First-principles data

compound	symmetry	case	functional	remark	result	experimental value
ScNbGe	P4/nmm, #129	-	HSE06	doubtful: the cell is unstable against strain in DFT	elastic constant C11 80.50 GPa; elastic constant C12 194.4 GPa; elastic constant C13 76.55 GPa; elastic constant C33 244.3 GPa; elastic constant C44 68.41 GPa	-
Mn3(AsO4)2	P21/c, #14	calculated at 300 K	r²SCAN+U	-	lattice thermal conductivity within one 100 nm grain (a) 1.3 W/(m K); lattice thermal conductivity within one 100 nm grain (b) 1.4 W/(m K); lattice thermal conductivity within one 100 nm grain (c) 1.0 W/(m K)	-
Ce3Sn	Pm-3m, #221	-	r2SCAN	-	plasma frequency 2.62 eV; rms Fermi velocity 2.32 ×10⁵ m/s; resistivity times mean free path 21.7 ×10⁻¹⁶ Ω m²; spin polarisation of current -73 %	-
amorphous Si–B–Al–O–N (19.3 at.% Si, 12.1 at.% B, 8.9 at.% Al, 38.8 at.% O and 20.9 at.% N)	-	-	r²SCAN with HSE06's shift	a learned potential made the glass	theoretical Tauc gap 5.257 eV; refractive index at 633 nm 1.692	-
NaHf2N3	P-3m1, #164	(0001) slab	r2SCAN	-	surface ionization energy 1.34 eV	-
Co(BF4)2	C2/c, #15	-	r²SCAN+U+rVV10	-	magnetisation 0.28 T	-
US2O9	P-1, #2	-	r2SCAN	-	formation energy -1.97 eV/atom	-
MgTa2S4	Imm2	at 16 GPa	HSE06	-	theoretical band gap 0.56 eV	-
LaScP	I4/mmm, #139	Lu_Sc, site fraction 1/10	r²SCAN+SOC	doubtful: it includes the strain energy of another functional's geometry	substitution energy 0.28 eV	-
PdPbI6	R-3m, #166	biaxial ε∥ = +1.5%, (0001) plane	r2SCAN	-	volume 43.7 Å³/atom	-
RbSb2Se4	P-1, #2	-	HSE06 with spin–orbit coupling	-	undoped conductivity over relaxation time (900 K) 0.00057 ×10¹⁸ per Ω m s	-
Ta3Pd7Au2	I4/mmm	-	r2SCAN	-	plasma frequency 3.98 eV; rms Fermi velocity 4.78 ×10⁵ m/s; resistivity times mean free path 16.6 ×10⁻¹⁶ Ω m²; lowest plasma frequency 2.47 eV; highest plasma frequency 4.55 eV; resistivity times mean free path along best axis 12.7 ×10⁻¹⁶ Ω m²	-
Mg2AsN3	Cmc21, #36	Na_i	r²SCAN, against HSE06's band edges	-	defect's donor level, below the conduction-band bottom 0.70 eV; defect's acceptor level, above the valence-band top 3.45 eV; defect's deepest level, from the nearer band edge 0.70 eV	-
Pbca HfO2(001) on Pnma Sr2Si(100)	-	-	r²SCAN+rVV10	-	work of separation 1.07 J/m²; shortest distance across 2.37 Å; interface dipole 1.65 eV	-
Ca2MgPt4Sn3	P-4m2, #115	-	r2SCAN	-	plasma frequency 4.55 eV; rms Fermi velocity 5.86 ×10⁵ m/s; resistivity times mean free path 14.5 ×10⁻¹⁶ Ω m²; lowest plasma frequency 3.44 eV; highest plasma frequency 5.01 eV; resistivity times mean free path along best axis 11.7 ×10⁻¹⁶ Ω m²	-
t-ZrO2(001) deposited on tetragonal LaCuOS(001)	-	-	r²SCAN+rVV10	-	work of separation 0.81 J/m²; shortest distance across 1.96 Å; interface dipole -0.45 eV	-
CaIn6Sn2	P-3m1, #164	-	HSE06	-	theoretical band gap 0.00 eV	-
YCu2	Imma	dilute Ba solute	r2SCAN	it replaces Y	heat of solution at saturation 1.14 eV; change of volume 12.7 Å³ per solute atom	-
C40 VSi2	P6222, #180	biaxial ε∥ = +1%, (11-20) plane	WC	-	theoretical band gap 0.00 eV	unstrained VSi2 (P6222): band gap = 0 eV (a metal, no gap)
Zn2P2S6	C2/m, #12	As_S, 8j, frac. coords. 0.25 0.33 0.25	r²SCAN+rVV10 with HSE06 band edges	further charges may be stable	emission width at 300 K (electron capture at charge 0) 0.38 eV	-
BeCdSnO4	I-4, #82	-	HSE06	-	volume 13.5 Å³/atom	-
Ta2VMo3	P4/mmm, #123	lattice fixed to that of Ta2NbMo3	LDA	-	density of states within about 0.2 eV of the Fermi level 0.784 states/eV per atom	-
MgCdS2	Pna21, #33	(100) slab, film thickness 7.1 Å	HSEsol	-	surface ionization energy 6.93 eV	-
orthorhombic Si2CN4(100) deposited on C54 RuAl2(111)	-	-	r²SCAN+rVV10	-	work of separation 1.86 J/m²; shortest distance across 1.82 Å; interface dipole 0.431 eV	-
AgInSnSe4	Imma, #74	-	r²SCAN with spin–orbit coupling	-	r2SCAN gap with the coupling 0.29 eV	AgInSnSe4 (tetragonal): band gap = 0.94 eV
FeCo3B2	Fmm2, #42	-	r2SCAN	-	net magnetic moment 1.09 μB/atom	-
Rb5RhSeO2	P4/mmm, #123	-	BEEF-vdW	-	shear modulus (Hill average) 9.52 GPa; Young's modulus (Hill average) 24.48 GPa; elastic constant C11 34.61 GPa; elastic constant C12 6.40 GPa; elastic constant C13 11.40 GPa; elastic constant C33 48.10 GPa	-
amorphous GeSbTeSe (atomic ratio Ge:Sb:Te:Se = 25:25:22:28)	-	-	r²SCAN+rVV10	a learned potential made the glass	density 5.347 g/cm³; Young's modulus 24.074 GPa; mean coordination 2.827; mean bond length 2.662 Å; formation energy -0.053 eV/atom	-
WCu4Al3	I4/mmm, #139	-	PBEsol	-	lowest optical phonon at the zone centre (negative if imaginary) 121.3 cm⁻¹	-
Fe2Pd5Pt	Pbam, #55	-	r²SCAN with spin–orbit coupling	-	spin magnetisation 0.92 T	-
ZrS2	-	ultrathin sheet	rSCAN	-	electron affinity 5.29 eV	-
SiAsS	P-1, #2	-	r²SCAN+rVV10	-	shear modulus 13.5 GPa; Young's modulus 34.1 GPa; Poisson ratio 0.26; density 3.22 g/cm³; hydrostatic bulk modulus 18.6 GPa; universal anisotropy index 12	-